{"formula": "Nb₄VCo₅", "sg": "P4/mmm, No. 123", "xc": "DFT (r2SCAN)", "unit cell volume [Å³]": 134.0, "number of atoms in the cell": 10}
{"formula": "rock salt ScP", "sg": "Fm3̄m, No. 225", "xc": "DFT-PBE", "volume of the conventional unit cell [Å³]": 149.7, "number of formula units Z": 4}
{"formula": "HfNb₂MnP₂", "sg": "Pmn2₁, No. 31", "xc": "DFT-PBEsol", "unit-cell volume (Z = 2) [Å³]": 177.2}
{"formula": "In₃Al₃N₄Sb₂", "sg": "P3m1, No. 156", "xc": "rev-vdW-DF2", "volume of the conventional unit cell (12 atoms) [Å³]": 208.7, "volume per atom [Å³]": 17.39}
{"formula": "RbTlGeOSe₂", "sg": "C2/m, No. 12", "xc": "r2SCAN+rVV10", "unit cell volume [Å³]": 664.3, "number of atoms in the cell": 24}
{"formula": "TiTaSi₄", "sg": "Amm2, No. 38", "xc": "DFT-PBEsol", "cell volume [Å³]": 170.8, "number of formula units Z": 2, "volume per atom [Å³]": 14.23}
{"formula": "RhPt₅", "sg": "P4/mmm, No. 123", "xc": "PET-MAD-S 1.6 (machine-learned potential)", "unit cell volume (Z = 1) [Å³]": 90.78}
{"formula": "ScYSi₂O₇", "sg": "C2, No. 5", "xc": "DFT-PBEsol", "unit cell volume (Z = 2) [Å³]": 266.8}
{"formula": "InGa₃Al₄N₈", "sg": "P3m1, No. 156", "xc": "PET-MAD-S 1.6 (machine-learned potential)", "volume of the conventional unit cell (16 atoms) [Å³]": 182.2}
{"formula": "HfSe₂", "sg": "P4₂/nmc, No. 137", "xc": "DFT-PBE", "volume of the unit cell (Z = 2) [Å³]": 142.9, "volume per atom [Å³]": 23.81}
{"formula": "InAl₂NAs₂", "sg": "P3m1, No. 156", "xc": "DFT (r2SCAN)", "conventional cell volume (Z = 1) [Å³]": 119.8}
{"formula": "GaAl₄P₄N", "sg": "P1, No. 1", "xc": "DFT (r2SCAN)", "unit cell volume [Å³]": 180.1, "number of atoms in the cell": 10}
{"formula": "In₃Li₅O₄", "sg": "C2/m, No. 12", "xc": "DFT-PBE", "cell volume V [Å³]": 335.4, "number of formula units Z": 2}
{"formula": "B2 AuCd", "xc": "PBE+D3(BJ)", "volume of the conventional unit cell (2 atoms) [Å³]": 37.08}
{"formula": "W₃MoN₄", "sg": "Fmm2, No. 42", "xc": "PET-OMAD-S (machine-learned potential)", "cell volume [Å³]": 643.1, "number of formula units Z": 8, "volume per atom [Å³]": 10.05}
{"formula": "vysotskite (PdS)", "xc": "hybrid DFT (HSE06)", "conventional cell volume (Z = 8) [Å³]": 275.5, "volume per atom [Å³]": 17.22}
{"formula": "Pd8Ga", "sg": "I4/mmm", "xc": "r2SCAN+rVV10", "cell volume V (18 atoms) [Å³]": 262.1}
{"formula": "Sr2Ga3Al", "sg": "P-6m2", "xc": "DFT (r2SCAN)", "volume of the unit cell [Å³]": 157.5, "number of formula units Z": 1}
{"formula": "Fe6GeGa", "sg": "P-6m2", "xc": "hybrid DFT (HSE06)", "remark": "doubtful", "volume of the conventional unit cell [Å³]": 104.9, "number of atoms in the cell": 8}
{"formula": "Mg₄Ti₂SiGeO₁₂", "sg": "R3, No. 146", "xc": "rigid-ion Morse (force field)", "unit-cell volume (hexagonal axes) [Å³]": 604.3, "number of formula units Z": 3}
{"formula": "CdTeMoO₆", "sg": "P4̄2₁m, No. 113", "xc": "rev-vdW-DF2", "unit-cell volume [Å³]": 254.5, "number of formula units Z": 2}
{"formula": "Mg2Ge2S3Se", "sg": "R-3m", "xc": "DFT-PBEsol", "volume of the unit cell (hexagonal axes, 24 atoms) [Å³]": 457.0, "volume per atom [Å³]": 19.04}
{"formula": "NbSn2", "sg": "Fddd", "xc": "PET-OMat-S (machine-learned potential)", "cell volume V [Å³]": 1096, "number of formula units Z": 16}
{"formula": "L10 NiFe", "xc": "DFT-PBEsol", "unit-cell volume [Å³]": 21.55, "number of formula units Z": 1, "volume per atom [Å³]": 10.78}